{"compound": "K3AgSe4", "space_group": "Immm", "method": "r²SCAN+rVV10", "interband imaginary permittivity ε″ at 3 eV": 3.2, "interband imaginary permittivity ε″ at 5 eV": 3.1}